Calculated properties

r2SCAN gives the titanium silicide Ti3Si4 (#12) a cell volume (14 atoms) of 231.5 Å³. r2SCAN+SOC gives In3Te (P4/mmm) a cell volume of 114.8 Å³ and a number of formula units Z of 1. PBEsol predicts that the indium aluminum oxide InAlO3 (#221) has a conventional cell volume of 49.77 Å³ and a number of atoms in the cell of 5. rigid-ion Morse (force field) predicts that ordered Zr0.5Ti0.5O2 (#18) has a unit cell volume of 138.3 Å³ and a number of atoms in the cell of 12.